First-principles data

Na10Be4Si4O17 (space group #215) by r2SCAN meta-GGA (remark: has imaginary modes) -> maximum imaginary frequency in the phonon spectrum (given as negative) -26 1/cm, frequency of the highest phonon mode 1098 1/cm